| Formula | Space group | Functional | Remark | B/G ratio | Longitudinal acoustic velocity [km s⁻¹] | Transverse sound velocity [km s⁻¹] | Average sound velocity [km s⁻¹] | Debye temp. [K] | Lower limit of lattice thermal conductivity [W/mK] |
|---|---|---|---|---|---|---|---|---|---|
| calcite-type vanadium borate | - | r²SCAN+U | - | 2.12 | 9.07 | 4.88 | 5.45 | 780 | 2.4 |
| Pd₅SbY | P4/mmm | r2SCAN | metallic, and in good metals electrons carry most of the heat | 2.92 | 4.50 | 2.18 | 2.45 | 278 | 0.72 |
| Mg₁₂Sc₃Zr | P4/mmm | r2SCAN | metallic, and in good metals electrons carry most of the heat | 1.78 | 5.97 | 3.38 | 3.76 | 396 | 0.89 |
| YMg2Au | Cmcm | r2SCAN | metallic, and in good metals electrons carry most of the heat | 2.79 | 3.96 | 1.95 | 2.19 | 230 | 0.54 |